Computed values

According to DFT (r2SCAN), ordered BaGe1.5Si0.5 [Fmmm] has a N(EF) of 0.37 per eV per atom.
According to GAM, Pt2CuAl [Fm-3m] has a calculated band gap Eg of 0.0 eV.
At the DFT (r2SCAN) level, BeAl3B6O13(OH)3 [R3m] shows a net spin moment of 0.0 μ_B/atom.
According to r²SCAN+rVV10 with HSE06 band edges, Fm-3m KF(100) on R-3m RbYS2(11-20), fit 2 has a valence band offset ΔEv (positive if lower in the substrate) of -4.46 eV and a conduction band offset ΔEc (positive if lower in the substrate) of 0.715 eV.